{"compound": "monoclinic HgSn11(C2O4)12", "space_group": "C2", "method": "r²SCAN+rVV10", "volume [Å³ per atom]": 13.2}
{"compound": "triclinic C7H7N2NdO8", "space_group": "P-1", "method": "r²SCAN+rVV10", "volume [Å³ per atom]": 10.0}
{"compound": "monoclinic InGaAl4Bi4P2", "space_group": "Cm", "method": "MACE-MPA-0+D3(BJ) (machine-learned potential)", "volume [Å³ per atom]": 28.4}
{"compound": "orthorhombic Ta-Nb-V-Al compound TaNb3V4Al4", "space_group": "Pmm2", "system": "+1% (001) biaxial strain", "method": "vdW-DF3-opt1", "volume [Å³ per atom]": 15.5}
{"compound": "monoclinic Sr2VBr6 (strontium vanadium bromide)", "space_group": "C2/m", "method": "r²SCAN+U+rVV10", "volume [Å³ per atom]": 31.0}
{"compound": "Fe3Ni2", "space_group": "R-3m", "method": "DFT (r2SCAN)", "volume [Å³ per atom]": 11.4}
{"compound": "orthorhombic K2Li4SbAs", "space_group": "Pmm2", "method": "DFT-PBEsol", "volume [Å³ per atom]": 25.0}
{"compound": "cubic Sc6Sn2N (scandium tin nitride)", "space_group": "Fm-3m", "method": "DFT-PBEsol", "volume [Å³ per atom]": 19.5}